Crystal	Space group	System	Functional	Isomer shift against CaSnO3 or SnO2 (Sn) [mm/s]	Quadrupole splitting (Sn) [mm/s]	Field gradient Vzz (Sn) [×10²¹ V/m²]	Field gradient's asymmetry (Sn)
Ag3Ga2Sn2	P-1	119Sn Mössbauer spectrum	r2SCAN meta-GGA	2.61	0.71	-8.14	0.54